{"formula": "Ba₂ZnGe₂O₇", "sg": "P4̄2₁m, No. 113", "xc": "DFT-r2SCAN", "CV,m at 50 K [J/(mol K)]": 58, "CV,m at 100 K [J/(mol K)]": 122, "CV,m at 200 K [J/(mol K)]": 196, "CV,m at 298 K [J/(mol K)]": 234, "CV,m at 600 K [J/(mol K)]": 278, "CV,m at 1000 K [J/(mol K)]": 292}
{"formula": "LiRhF₆", "sg": "R3̄, No. 148", "xc": "DFT-r2SCAN", "CV,m at 50 K [J/(mol K)]": 33.6, "CV,m at 100 K [J/(mol K)]": 78.4, "CV,m at 200 K [J/(mol K)]": 135.2, "CV,m at 298 K [J/(mol K)]": 161.6, "CV,m at 600 K [J/(mol K)]": 188.0, "CV,m at 1000 K [J/(mol K)]": 195.2}
{"formula": "K₆NaF₈", "sg": "P3̄1m, No. 162", "xc": "DFT-r2SCAN", "convex hull distance ΔE_hull [meV/atom]": 75, "cohesive energy per atom [eV/atom]": 3.56, "DOS at EF [per eV per atom]": 1.11, "γ_bare [mJ/(mol K²)]": 39.1, "theoretical density [g/cc]": 2.51}
{"formula": "ordered Zr₀.₅Ti₀.₅Si₂", "sg": "Amm2, No. 38", "case": "1 + 1 superlattice", "xc": "PBEsol+DMFT", "Sommerfeld constant [mJ/(mol K²)]": 1.590}
{"formula": "Fr₅Ce₂F₁₂", "sg": "C2/m, No. 12", "xc": "r2SCAN+U", "convex hull distance ΔE_hull [meV/atom]": 5, "DOS at EF [per eV per atom]": 0.53, "γ_bare [mJ/(mol K²)]": 23.8, "theoretical density [g/cc]": 6.18, "D(EF) with spin-orbit interaction [per eV per atom]": 0.53}
{"formula": "Ti4AsSiN2", "sg": "P-6m2", "case": "on the lattice of Ti4AuSiN2", "xc": "PBEsol+DMFT", "Sommerfeld constant [mJ/(mol K²)]": 12.040}
{"formula": "ErFe₂Si₂", "sg": "I4/mmm, No. 139", "xc": "PBEsol+DMFT", "Sommerfeld constant [mJ/(mol K²)]": 16.530}
{"formula": "BaGe₇P₁₂", "sg": "R3̄, No. 148", "xc": "DFT-r2SCAN", "CV,m at 50 K [J/(mol K)]": 100, "CV,m at 100 K [J/(mol K)]": 228, "CV,m at 200 K [J/(mol K)]": 378, "CV,m at 298 K [J/(mol K)]": 436, "CV,m at 600 K [J/(mol K)]": 482, "CV,m at 1000 K [J/(mol K)]": 492}
{"formula": "Ti₄W₈Au₃", "sg": "I4/mmm, No. 139", "xc": "r2SCAN, quasi-harmonic to first order, at constant pressure, with the electrons' part, if any", "constant-pressure heat capacity Cp at room temperature computed with the r2SCAN functional [J/(mol K)]": 362}
{"formula": "DyCoAl₂", "sg": "Cmcm, No. 63", "xc": "PBEsol+DMFT", "Sommerfeld constant [mJ/(mol K²)]": 6.632}
{"formula": "Y₃MoB₇", "sg": "Cmcm, No. 63", "xc": "DFT-r2SCAN", "convex hull distance ΔE_hull [meV/atom]": 0.0, "cohesive energy per atom [eV/atom]": 6.22, "DOS at EF [per eV per atom]": 0.17, "γ_bare [mJ/(mol K²)]": 4.4, "theoretical density [g/cc]": 5.52}
{"formula": "NbAuZn₂", "sg": "Cmmm, No. 65", "xc": "PBEsol+DMFT", "Sommerfeld constant [mJ/(mol K²)]": 3.828}